* β-Rb2C2O4: r²SCAN cell volume V (16 atoms) 257.1 Å³
* CeCuF5 in C2/c, No. 15: r²SCAN cell volume V (Z = 4) 444.1 Å³
* ThRh2Si2 in I4/mmm, No. 139: PET-MAD-S 1.6 (machine-learned potential) cell volume V 168.9 Å³, number of atoms in the cell 10
* Li2Mn3GeO8 in C2/m: r2SCAN+U cell volume V 283.4 Å³, number of atoms in the cell 28, volume per atom 10.12 Å³
* KBiS2 in R-3m, No. 166: revPBE cell volume V (hexagonal axes, 12 atoms) 347.4 Å³
* Ba2TmCoTe5 in Cmc2_1, No. 36: GGA-PBE cell volume V 1276 Å³, number of formula units Z 4, volume per atom 35.45 Å³
* Mg4RhCu in I422: r²SCAN cell volume V (12 atoms) 215.0 Å³
* ordered GaSb0.5As1.5 in Cm, No. 8: r2SCAN+rVV10 cell volume V 861.8 Å³, number of atoms in the cell 36
* Cr2SbO6 in C2/m, No. 12: r2SCAN+U cell volume V 372.2 Å³, number of atoms in the cell 36, volume per atom 10.34 Å³
* InHfZn in I4mm: r²SCAN cell volume V 115.8 Å³, number of formula units Z 2
* Tl2AlSe2Br in I-4m2: r2SCAN+rVV10 cell volume V (12 atoms) 327.7 Å³, volume per atom 27.31 Å³
* CdSc2SnO6 in P-6m2, No. 187: r²SCAN cell volume V 131.9 Å³, number of atoms in the cell 10